compound, space group, method, remark, result
MgAuCd2, I4/mmm, r²SCAN, -, unit cell volume (8 atoms) 152.9 Å³; volume per atom 19.11 Å³
Ni3As2SnP5, P21/m, GGA-PBE, -, unit cell volume (Z = 2) 379.7 Å³; volume per atom 17.26 Å³
Lu3Pd6AgAu2, C2/m, HSE06, -, unit cell volume (24 atoms) 417.2 Å³; volume per atom 17.38 Å³
BaCa, Pm-3m, GGA-PBEsol, -, unit cell volume 99.05 Å³; number of formula units Z 1
Ti2Si2CrC5, P3m1, r²SCAN, -, unit cell volume 116.8 Å³; number of formula units Z 1; volume per atom 11.68 Å³
beta-K2SO4-type thallium selenate, -, HSE06, it relaxed far from the starting structure, unit cell volume 567.6 Å³; number of formula units Z 4
RhCu2, P-3m1, GGA-PBEsol, -, unit cell volume 36.78 Å³; number of formula units Z 1; volume per atom 12.26 Å³
SrCaHg2Sn2, P3m1, GGA-PBEsol, -, unit cell volume 160.4 Å³; number of formula units Z 1
chalcopyrite zinc germanium phosphide, -, r²SCAN+rVV10, -, unit cell volume (16 atoms) 315.4 Å³
Y4As2S3, P-6m2, GGA-PBEsol, -, unit cell volume (9 atoms) 221.4 Å³
LiPd2, Fd-3m, MS0, -, unit cell volume (Z = 8) 385.1 Å³
SrP, P-62m, LDA, -, unit cell volume (12 atoms) 319.2 Å³
V5S4, I4/m, GGA-PBEsol, -, unit cell volume (18 atoms) 244.3 Å³
Ba7Sr2Al6O18, Pnnm, r²SCAN, -, unit cell volume 1098 Å³; number of formula units Z 2
WMo3S2Se6, P3m1, r²SCAN+rVV10, -, unit cell volume 240.5 Å³; number of formula units Z 1; volume per atom 20.04 Å³
MgHg4Se3STe, C2221, GGA-PBEsol, -, unit cell volume 1146 Å³; number of formula units Z 4
krypton, P63/mmc, PET-OMAD-S+D3(BJ) (machine-learned potential), -, unit cell volume (2 atoms) 275.2 Å³
Ti2Rh, I4/mmm, LAK, -, unit cell volume 95.27 Å³; number of formula units Z 2
SnZnTe2, I4/mcm, RPBE, -, unit cell volume 481.1 Å³; number of formula units Z 4; volume per atom 30.07 Å³
Pd5Ge, C2/m, r²SCAN, -, unit cell volume (Z = 4) 358.6 Å³; volume per atom 14.94 Å³
lithium hydrosulfide, C2, r²SCAN, -, unit cell volume (Z = 12) 568.1 Å³
CuGaSSe, P3m1, GGA-PBE, -, unit cell volume (4 atoms) 86.10 Å³; volume per atom 21.52 Å³
hcp magnesium, P63/mmc, RPBE, -, unit cell volume (2 atoms) 47.42 Å³; volume per atom 23.71 Å³
C2Si3, Imm2, PET-OMAD-S (machine-learned potential), -, unit cell volume (Z = 4) 239.5 Å³